Calculated properties

Compound, Space group, System, Functional, Remark, Result, experiment
CaAgScSe3, "P2_1/m, no. 11", -, r2SCAN meta-GGA, -, nearest neighbours (Ag–Se) 2.57 Å; nearest neighbours (Sc–Se) 2.74 Å; nearest neighbours (Ca–Se) 2.99 Å, -
SrNi2V2O8·2H2O, "C2/m, no. 12", -, r2SCAN+U, -, distance to the next valence band of its spin 0.48 eV, -
MgAs2, "I4_122, no. 98", -, PBEsol+D3, -, formation energy -0.3 eV/atom, -
BaTb2PdO5, "P4/mbm, no. 127", "(101) surface plane, d_slab = 4.3 Å", DFT (PBEsol), -, surface ionization energy 3.3 eV, -
Fe2Zn2OS3, "C222, no. 21", -, PBEsol+DMFT, -, largest lasting moment of a d shell in the paramagnet 2.231 μB; largest instantaneous moment of a d shell 2.611 μB, -
Tl4Y3BiS8, R-3m, -, HSE06 hybrid DFT, -, calculated band gap 1.6 eV, -
FeNi2Pt9, P4/mmm, -, r2SCAN meta-GGA, -, plasma frequency 5.48 eV; rms Fermi velocity 3.85 ×10⁵ m/s; resistivity times mean free path 7.73 ×10⁻¹⁶ Ω m²; lowest plasma frequency 4.99 eV; highest plasma frequency 5.71 eV; resistivity times mean free path along best axis 7.08 ×10⁻¹⁶ Ω m², -
Sr5Sb3, "P6_3/mcm, no. 193", -, r2SCAN+rVV10, -, log moment slope with log volume -0.12; hydrostatic bulk modulus 32.0 GPa, -
MgAl3, P4/mmm, (101) surface, r2SCAN meta-GGA, -, work function 4.0 eV, -
amorphous (Ta2O5)0.84(Al2O3)0.1(Nb2O5)0.06, -, -, r2SCAN with HSE06's shift, a learned potential made the glass, calculated Tauc gap 4.627 eV; refractive index at 633 nm 2.085, -
NbSe5, "Cmcm, no. 63", "two-dimensional crystal, 1L", rVV10, -, cleavage energy 0.3 J/m2, -
DyBiV2O8, "I-4m2, no. 119", -, PBEsol+U, -, largest spin moment on one atom 4.936 μB, -
HT-clinoenstatite MgSiO3, -, "Cl replacing O, Wyckoff position 8f (0.12, 0.25, 0.16), at the chemical potential limit most favorable to the defect", r2SCAN with HSE06 band edges, further charges may be stable, formation energy with Fermi level at valence band top (charge +1) -1.62 eV; formation energy with Fermi level at valence band top (charge 0) 3.79 eV; formation energy with Fermi level at valence band top (charge -1) 9.01 eV, -
AgHgSI, "Pmma, no. 51", -, r2SCAN+rVV10, -, energy above hull 0.0 meV/atom; cohesive energy 2.37 eV/atom; density 6.76 g/cm³; formation energy with spin-orbit coupling -0.261 eV/atom, AgHgSI (high-temperature orthorhombic): density 6.7 g/cm³ (X-ray density)
RbKGeSe2S, "C2/m, no. 12", -, r2SCAN+rVV10, -, quadrupole coupling size (K) 1.24 MHz; highest NQR line (K) 0.701 MHz; field gradient Vzz (Ge) -8.96 ×10²¹ V/m²; field gradient's asymmetry (Ge) 0.72; quadrupole coupling size (Ge) 42.4 MHz; highest NQR line (Ge) 6.77 MHz, -
ZnGaAsS, "R3m, no. 160", -, HSE06 + spin-orbit coupling, -, "undoped Seebeck coefficient (a, 900 K) -304 μV/K; undoped Seebeck coefficient (c, 900 K) -1024 μV/K", -
RbLiTeBr6, "P312, no. 149", -, HISS, -, bulk modulus 11 GPa, -
K3CdZn2F9, "P-3m1, no. 164", -, r2SCAN meta-GGA, -, energy above hull 9 meV/atom; cohesive energy 3.75 eV/atom; density 4.10 g/cm³, -
BaPdCuIn, R3m, -, r2SCAN meta-GGA, -, volume 26 Å³/atom, -
CaAsO3, "P-1, no. 2", -, r2SCAN shifted to the HSE06 gap, -, onset of direct absorption at 1 per μm 5.56 eV; calculated onset above band gap 0.19 eV; onset of direct absorption at 10 per μm 5.61 eV; direct absorption at 589 nm 0.00 per μm; efficiency of an ideal solar cell 0.5 μm thick by direct absorption 0.0 %, -
KSbO3-type Bi3Mn3O11, -, -, r2SCAN meta-GGA, -, net magnetic moment 0.5 μB/atom, -
LiNd(SeO4)2, P-1, -, r2SCAN meta-GGA, -, density 4.40 g/cm³; energy above competing phases -7 meV/atom, -
Ca2Mn2Si2C, I4/mmm, -, r2SCAN+rVV10, -, log moment slope with log volume 0.78; hydrostatic bulk modulus 69.9 GPa, -
SrLaYAg, "P4mm, no. 99", -, DFT-LDA, -, volume 30 Å³/atom, -
Bi5GaGeSi5O21, "P1, no. 1", -, B3LYP, with spin-orbit coupling, energy above competing phases 81 meV/atom, -
SrV2O6, "P-31m, no. 162", -, r2SCAN + spin-orbit coupling, -, "undoped conductivity over relaxation time (a, 900 K) 0.00017 ×10¹⁸ per Ω m s; undoped conductivity over relaxation time (c, 900 K) 6.3e-05 ×10¹⁸ per Ω m s", -
HfNb3Ga2C2, P3m1, -, r2SCAN meta-GGA, -, unscreened plasma energy of free electrons 3.53 eV; least unscreened plasma energy over polarisations 2.69 eV; lowest plasmon 19.22 eV; sunlight absorbed by an opaque piece 47 %; daylight through a 10 nm film 24 %; width of hyperbolic range 0.00 eV, -
AgInHfTe3, "P2_1/m, no. 11", -, r2SCAN+rVV10, -, mean Bader basin volume (Ag) 20.2 Å³; mean Bader basin volume (In) 28.5 Å³; mean Bader basin volume (Hf) 15.1 Å³; mean Bader basin volume (Te) 36.8 Å³, -
RbSrAsS4, "P2_1/m, no. 11", -, r2SCAN+rVV10, -, volume 28 Å³/atom, -
RbPrSeS, "R3m, no. 160", -, r2SCAN+rVV10, 4f levels left out, calculated band gap 2.3 eV, -
Sb3AsS6, Pmc21, holes, r2SCAN + spin-orbit coupling, "The undoped crystal's own electrons and holes change the coefficient by 10 μV/K or more up to 10¹⁸ per cm³ at 900 K, and the second set's often at heavier doping and lower temperature too. Those values hang on the gap, and on giving electrons and holes the same relaxation time. r2SCAN usually makes a gap too narrow. HSE06 gives these bands a gap of 1.42 eV", Seebeck coefficient at 900 K (doping 1e+18 per cm³) 330 μV/K; Seebeck coefficient at 900 K (doping 1e+19 per cm³) 543 μV/K; Seebeck coefficient at 900 K (doping 1e+20 per cm³) 353 μV/K; Seebeck coefficient at 900 K (doping 1e+21 per cm³) 168 μV/K, -
LiCaUF8, "I-4, no. 82", -, r2SCAN+U and HSE06, -, strongest infrared line 300 cm-1; strongest infrared line's intensity 605 km/mol; total infrared intensity 3667 km/mol; highest polar longitudinal frequency 560 cm-1, -